crystal  space group  theory  cell volume (32 atoms) [Å³]
Hf7ZrFe2Ni2As4  Cm, no. 8  r2SCAN+rVV10  545.6